Simulation summary

LiBaCa₃B₃N₆ [R3̄m]
functional: PBEsol
unit cell volume (hexagonal axes): 555.7 Å³
number of formula units Z: 3

L21 MnFe₂Ga [Fm3̄m]
functional: PBEsol
remark: not the ground state
unit cell volume (16 atoms): 176.8 Å³

TiIrGe [P6̄m2]
functional: MS-B86bl
unit cell volume (Z = 1): 44.62 Å³

GaAlAsP [I2₁2₁2₁]
functional: SevenNet-0 (machine-learned potential)
unit cell volume (16 atoms): 354.7 Å³
volume per atom: 22.17 Å³

YGaAl4N6 [Cm]
functional: PET-OMAD-S+D3(BJ) (machine-learned potential)
unit cell volume (Z = 2): 275.7 Å³

NaMgVO4 [Cmcm]
functional: PBE
unit cell volume: 344.3 Å³
number of atoms in the cell: 28
volume per atom: 12.30 Å³

CaPtLi₂ [P4/mmm]
functional: BLYP
unit cell volume (Z = 1): 79.88 Å³

CsCaCl₃ [P4/mbm]
functional: MS1
unit cell volume: 327.2 Å³
number of atoms in the cell: 10